At the HSE06 hybrid DFT level, Y incorporated on the Al sublattice paired with Cl incorporated on the O sublattice in alpha-Al2O3 in R-3c (remark: the host may rearrange around Cl_O–Y_Al(-1)) shows a total spin moment for q = -1 of 0 Bohr magnetons.